First-principles data

tetragonal SrScPt2Ga in I-4m2 / r2SCAN / Fermi-level DOS projected onto Sr 4d orbitals (per eV per Sr atom) 0.47 / Fermi-level DOS projected onto Sc 3d orbitals (per eV per Sc atom) 0.68 / Fermi-level DOS projected onto Pt 5d orbitals (per eV per Pt atom) 0.20 / Fermi-level DOS projected onto Ga 4s orbitals (per eV per Ga atom) 0.055 / Fermi-level DOS projected onto Ga 4p orbitals (per eV per Ga atom) 0.67
Zr2Pt4Al3 in Cmce / r2SCAN / Fermi-level DOS projected onto Zr 4d orbitals (per eV per Zr atom) 1.04 / Fermi-level DOS projected onto Pt 5d orbitals (per eV per Pt atom) 0.26 / Fermi-level DOS projected onto Al 3p orbitals (per eV per Al atom) 0.30
monoclinic SrCuRuO5 in C2/c / r2SCAN+U / Fermi-level DOS projected onto Sr 4d orbitals (per eV per Sr atom) 0.048 / Fermi-level DOS projected onto Cu 3d orbitals (per eV per Cu atom) 0.29 / Fermi-level DOS projected onto Ru 4d orbitals (per eV per Ru atom) 1.06 / Fermi-level DOS projected onto O 2p orbitals (per eV per O atom) 0.38
tetragonal Pt12Cu3Al in P4/mmm / r2SCAN / Fermi-level DOS projected onto Pt 5d orbitals (per eV per Pt atom) 0.82 / Fermi-level DOS projected onto Cu 3d orbitals (per eV per Cu atom) 0.29 / Fermi-level DOS projected onto Al 3p orbitals (per eV per Al atom) 0.13
La2MoMnSi2C in Cm / r2SCAN / Fermi-level DOS projected onto La 5d orbitals (per eV per La atom) 0.72 / Fermi-level DOS projected onto La 4f orbitals (per eV per La atom) 0.061 / Fermi-level DOS projected onto Mo 4d orbitals (per eV per Mo atom) 0.87 / Fermi-level DOS projected onto Mn 3d orbitals (per eV per Mn atom) 0.55 / Fermi-level DOS projected onto Si 3p orbitals (per eV per Si atom) 0.14 / Fermi-level DOS projected onto C 2p orbitals (per eV per C atom) 0.13
orthorhombic NiSbSe in Pmn21 / r2SCAN / Fermi-level DOS projected onto Ni 3d orbitals (per eV per Ni atom) 0.73 / Fermi-level DOS projected onto Sb 5s orbitals (per eV per Sb atom) 0.11 / Fermi-level DOS projected onto Sb 5p orbitals (per eV per Sb atom) 0.28 / Fermi-level DOS projected onto Se 4p orbitals (per eV per Se atom) 0.34
tetragonal NiCu2Zn5 in I4/mmm / r2SCAN / Fermi-level DOS projected onto Ni 3d orbitals (per eV per Ni atom) 0.55 / Fermi-level DOS projected onto Cu 3d orbitals (per eV per Cu atom) 0.070 / Fermi-level DOS projected onto Zn 3d orbitals (per eV per Zn atom) 0.007
monoclinic La2FeSn2 in C2/m / r2SCAN / Fermi-level DOS projected onto La 5d orbitals (per eV per La atom) 0.55 / Fermi-level DOS projected onto La 4f orbitals (per eV per La atom) 0.056 / Fermi-level DOS projected onto Fe 3d orbitals (per eV per Fe atom) 0.61 / Fermi-level DOS projected onto Sn 5s orbitals (per eV per Sn atom) 0.012 / Fermi-level DOS projected onto Sn 5p orbitals (per eV per Sn atom) 0.17
SrPd3Zn2 in P6/mmm / r2SCAN / Fermi-level DOS projected onto Sr 4d orbitals (per eV per Sr atom) 0.30 / Fermi-level DOS projected onto Pd 4d orbitals (per eV per Pd atom) 0.11 / Fermi-level DOS projected onto Zn 3d orbitals (per eV per Zn atom) 0.007
monoclinic Y2Fe2CP2 in C2/m / r2SCAN / Fermi-level DOS projected onto Y 4d orbitals (per eV per Y atom) 0.51 / Fermi-level DOS projected onto Fe 3d orbitals (per eV per Fe atom) 0.84 / Fermi-level DOS projected onto C 2p orbitals (per eV per C atom) 0.13 / Fermi-level DOS projected onto P 3p orbitals (per eV per P atom) 0.18
trigonal Sr3Fe2ScO9 in P-3m1 / r2SCAN+U / Fermi-level DOS projected onto Sr 4d orbitals (per eV per Sr atom) 0.004 / Fermi-level DOS projected onto Fe 3d orbitals (per eV per Fe atom) 0.20 / Fermi-level DOS projected onto Sc 3d orbitals (per eV per Sc atom) 0.054 / Fermi-level DOS projected onto O 2p orbitals (per eV per O atom) 0.21
ScAu4ZnAl2 in R-3m / r2SCAN / Fermi-level DOS projected onto Sc 3d orbitals (per eV per Sc atom) 1.01 / Fermi-level DOS projected onto Au 5d orbitals (per eV per Au atom) 0.085 / Fermi-level DOS projected onto Zn 3d orbitals (per eV per Zn atom) 0.007 / Fermi-level DOS projected onto Al 3p orbitals (per eV per Al atom) 0.43
tetragonal Pt2PdSn in P4/mmm / r2SCAN / Fermi-level DOS projected onto Pt 5d orbitals (per eV per Pt atom) 0.24 / Fermi-level DOS projected onto Pd 4d orbitals (per eV per Pd atom) 0.18 / Fermi-level DOS projected onto Sn 5s orbitals (per eV per Sn atom) 0.001 / Fermi-level DOS projected onto Sn 5p orbitals (per eV per Sn atom) 0.073
orthorhombic MnCr2SbO8 in Cmmm / r2SCAN+U / Fermi-level DOS projected onto Mn 3d orbitals (per eV per Mn atom) 0.053 / Fermi-level DOS projected onto Cr 3d orbitals (per eV per Cr atom) 0.45 / Fermi-level DOS projected onto Sb 5s orbitals (per eV per Sb atom) 0.002 / Fermi-level DOS projected onto Sb 5p orbitals (per eV per Sb atom) 0.006 / Fermi-level DOS projected onto O 2p orbitals (per eV per O atom) 0.12
ScMgZr in P4/nmm / r2SCAN / Fermi-level DOS projected onto Sc 3d orbitals (per eV per Sc atom) 0.71 / Fermi-level DOS projected onto Zr 4d orbitals (per eV per Zr atom) 0.89
Mg2PdPt6 in P42/mnm / r2SCAN / Fermi-level DOS projected onto Pd 4d orbitals (per eV per Pd atom) 0.63 / Fermi-level DOS projected onto Pt 5d orbitals (per eV per Pt atom) 0.56
orthorhombic TmRh4Ge2 in Pnma / r2SCAN / Fermi-level DOS projected onto Tm 5d orbitals (per eV per Tm atom) 0.20 / Fermi-level DOS projected onto Rh 4d orbitals (per eV per Rh atom) 0.47 / Fermi-level DOS projected onto Ge 4s orbitals (per eV per Ge atom) 0.019 / Fermi-level DOS projected onto Ge 4p orbitals (per eV per Ge atom) 0.15
tetragonal ordered Ni3Sn0.25Ge0.75 in P4/mmm / r2SCAN / Fermi-level DOS projected onto Ni 3d orbitals (per eV per Ni atom) 0.56 / Fermi-level DOS projected onto Sn 5s orbitals (per eV per Sn atom) 0.001 / Fermi-level DOS projected onto Sn 5p orbitals (per eV per Sn atom) 0.067 / Fermi-level DOS projected onto Ge 4s orbitals (per eV per Ge atom) 0.00 / Fermi-level DOS projected onto Ge 4p orbitals (per eV per Ge atom) 0.065
tetragonal Mg2NiPd in P4/mmm / r2SCAN / Fermi-level DOS projected onto Ni 3d orbitals (per eV per Ni atom) 0.35 / Fermi-level DOS projected onto Pd 4d orbitals (per eV per Pd atom) 0.095
rhombohedral FeGa in R-3m / r2SCAN / Fermi-level DOS projected onto Fe 3d orbitals (per eV per Fe atom) 0.73 / Fermi-level DOS projected onto Ga 4s orbitals (per eV per Ga atom) 0.037 / Fermi-level DOS projected onto Ga 4p orbitals (per eV per Ga atom) 0.16
tetragonal La5Co2Zn in I4/mcm / r2SCAN / Fermi-level DOS projected onto La 5d orbitals (per eV per La atom) 0.76 / Fermi-level DOS projected onto La 4f orbitals (per eV per La atom) 0.097 / Fermi-level DOS projected onto Co 3d orbitals (per eV per Co atom) 0.57 / Fermi-level DOS projected onto Zn 3d orbitals (per eV per Zn atom) 0.007
HfZrAg4 in P4/mmm / r2SCAN / Fermi-level DOS projected onto Hf 5d orbitals (per eV per Hf atom) 0.66 / Fermi-level DOS projected onto Zr 4d orbitals (per eV per Zr atom) 0.69 / Fermi-level DOS projected onto Ag 4d orbitals (per eV per Ag atom) 0.036
Ti4ZnC2As in P-6m2 / r2SCAN / Fermi-level DOS projected onto Ti 3d orbitals (per eV per Ti atom) 1.01 / Fermi-level DOS projected onto Zn 3d orbitals (per eV per Zn atom) 0.020 / Fermi-level DOS projected onto C 2p orbitals (per eV per C atom) 0.12 / Fermi-level DOS projected onto As 4s orbitals (per eV per As atom) 0.016 / Fermi-level DOS projected onto As 4p orbitals (per eV per As atom) 0.86
cubic HfNi4Rh in F-43m / r2SCAN / Fermi-level DOS projected onto Hf 5d orbitals (per eV per Hf atom) 0.43 / Fermi-level DOS projected onto Ni 3d orbitals (per eV per Ni atom) 0.78 / Fermi-level DOS projected onto Rh 4d orbitals (per eV per Rh atom) 0.87